Computed values

CuTaO3 (C2/m) / r2SCAN+U / unit cell volume (Z = 8): 550.4 Å³
SnZnS2 (Pbcn, No. 60) / r2SCAN meta-GGA / unit cell volume (32 atoms): 795.5 Å³
Al6As4O15 (C2221) / r2SCAN meta-GGA / unit cell volume: 1284 Å³ / number of formula units Z: 4 / volume per atom: 12.84 Å³
V2ZnBa3O9 (P-3m1, No. 164) / PBE+U / unit cell volume (15 atoms): 195.3 Å³